Computed values

Mg$_{2}$CuAu$_{3}$Zn$_{10}$ in Cm by PBEsol -> volume 15.3 Å³ per atom
TaO(PO$_{4}$) in Pnma, p-type carriers by HSE06 + spin-orbit coupling -> highest power factor over relaxation time (300 K) 17 ×10¹⁰ W/(m K² s), highest power factor over relaxation time (600 K) 24 ×10¹⁰ W/(m K² s), highest power factor over relaxation time (900 K) 27 ×10¹⁰ W/(m K² s)
YTi$_{2}$Pt$_{2}$In$_{3}$ in Amm2 by r²SCAN -> mean Bader basin volume (Y) 14.4 Å³, mean Bader basin volume (Ti) 11.4 Å³, mean Bader basin volume (Pt) 25.1 Å³, mean Bader basin volume (In) 23.7 Å³
zinc-blende InP in F-43m, Cd on In's site next to a vacancy of P by HSE06 (remark: shallow levels aren't counted) -> highest stable charge 2 e, lowest stable charge 0 e
TiPd$_{2}$Au in Pmmn by r²SCAN -> elastic constant (C44) 55.1 GPa, elastic constant (C55) 50.6 GPa, elastic constant (C66) 38.2 GPa
NaMoIn$_{2}$F$_{6}$ in Fm$\bar{3}$m by PBEsol+DMFT -> largest lasting moment of a d shell in the paramagnet 2.858 μB, largest instantaneous moment of a d shell 2.954 μB
C11H9N3 in P-1 by HSE06 -> calculated least direct gap 3.53 eV, calculated band gap with spin-orbit coupling 3.48 eV
Ta$_{2}$GaCl$_{6}$ in C2/m by rev-vdW-DF2 -> volume 23.1 Å³ per atom